First-principles data

Formula; Space group; Functional; Remark; Result
amorphous Ta2O5-HfO2-ZrO2 (molar ratio 37:34.2:28.8); -; r²SCAN+rVV10; a learned potential made the glass; density 7.63 g/cm³
orthorhombic In3Ga2N5; Imm2; r²SCAN; -; "density 6.675 g/cm³; mean distance to the nearest neighbour 2.015 Å; lattice constant a 3.374 Å; lattice constant b 16.93 Å; lattice constant c 4.824 Å; mean distance from the N site to its 4 nearest neighbours 2.080 Å"
orthorhombic Y2S2Se; Immm; r²SCAN; -; "density 3.852 g/cm³; mean distance to the nearest neighbour 2.754 Å; lattice constant a 4.036 Å; lattice constant b 5.380 Å; lattice constant c 12.74 Å; mean distance from the Y site to its 6 nearest neighbours 2.775 Å"
tetragonal Ca3SiSe5; P4_2/mcm; r²SCAN; -; "density 3.45 g/cm³; energy above competing phases 165 meV/atom; cohesive energy 4.18 eV/atom"
orthorhombic Pt5Al2Ge; Pbam; r²SCAN; -; "density 15.40 g/cm³; energy above competing phases 95 meV/atom; cohesive energy 5.63 eV/atom; states at Fermi level 0.40 per eV per atom"
SbAs3Te6; Cm; r²SCAN+D4; -; "density 6.01 g/cm³; energy above competing phases 11 meV/atom"
amorphous Y2O3-La2O3-Nb2O5 (molar ratio 51:40:9); -; r²SCAN+rVV10; a learned potential made the glass; "density 5.632 g/cm³; Young's modulus 89.276 GPa; mean coordination of the cations 6.333; mean bond length 2.336 Å; formation energy -3.670 eV/atom"
amorphous Ga2O3-In2O3-SnO2 (23 mol% SnO2 and 13.3 mol% In2O3, balance Ga2O3); -; r²SCAN+rVV10; a learned potential made the glass; "density 5.779 g/cm³; Young's modulus 121.777 GPa; mean coordination of the cations 5.004; mean bond length 1.971 Å; formation energy -1.938 eV/atom"